Compound, Space group, Case, Theory, Remark, Result
MoAl, C2/m, -, SCAN+rVV10, -, N(E) within ~0.4 eV of EF 0.559 states/eV per atom
Cu3(TeO3)2I2, C2/m, -, r²SCAN+rVV10 shifted to the HSE06 gap, -, "n (λ = 589 nm, E at 44° to a) 2.01; refractive index at 29° from [001] at a wavelength of 589 nm 2.50; n (E ∥ b, λ = 589 nm) 2.67"
L12 SnNi₃, Pm3̄m, -, PBEsol+SOC, -, ħΩ_p 1.7 eV; root-mean-square Fermi velocity 0.13 ×10⁶ m/s; total DOS at the Fermi level (both spins) 0.78 per eV per atom; λ 0.11; transport EPC parameter 0.14; median phonon energy weighted by α_tr²F(ω)/ω 17 meV
ordered Ni₃Sb₀.₅As₀.₅, P4/mmm, -, r2SCAN, -, absolute value of eQV_zz/h at the arsenic nucleus 6.67 MHz; highest ν_NQR(As) 3.33 MHz
C49 hafnium digermanide, -, -, r2SCAN, -, hafnium phonon band centre 121 1/cm; germanium phonon band centre 171 1/cm
Ga₆P₂AsSb₃, P3m1, +1% equibiaxial strain in (0001), r2SCAN, -, "strain energy 1.988 meV atom⁻¹; average in-plane normal stress (+ tensile, − compressive) 1.393 GPa"
La₂C₂P₄ClF, Pm, -, PET-MAD-S 1.6 (machine-learned potential), without LO-TO splitting, ω_max(Γ) 1319 1/cm
Mo₂TaTe₄Se₂, R3m, -, r²SCAN+rVV10, -, logarithmic derivative of the magnetic moment with respect to volume 1.26; bulk modulus (K) 33.6 GPa
Ag₃Pd₅, Cmmm, "uniaxial ε_[010] = +1.6%, ε⊥ = 0", PBEsol, without LO-TO splitting, ω_max(Γ) 205 1/cm
CoCaLiH₆, F4̄3m, +2% equibiaxial strain in (110), PBEsol, -, min. optical phonon freq. at Γ (imag. as negative) 175.1 1/cm; average ε∞ 4.512; orientationally averaged refractive index in the long-wavelength limit 2.124
inverse perovskite InPr₃N, -, -, r²SCAN+rVV10, 4f levels left out, calculated electronic band gap 0.00 eV
hexagonal ScAl₃C₃(101̄2) deposited on cubic BP(110), -, -, r²SCAN+rVV10 with HSE06 band edges, -, valence-band edge of ScAl₃C₃ above that of BP 0.04 eV; conduction-band edge of ScAl₃C₃ above that of BP -1.18 eV
Mn₃Pb₉O₁₆, P4̄n2, -, r²SCAN+U, -, calculated minimum vertical gap between the valence and conduction bands 1.49 eV; calculated Eg (with SOC) 1.29 eV
wurtzite AlN, P63mc, Li on Al's site next to interstitial H, r2SCAN, -, metastable triple acceptor level (2-/3-) above Ev 3.00 eV
VHfH₄, P4/mmm, -, r2SCAN, -, cell volume per atom 7.7 Å³ per atom
Na₂SbAsSe₄, P1̄, -, r²SCAN+rVV10, -, bulk modulus 20 GPa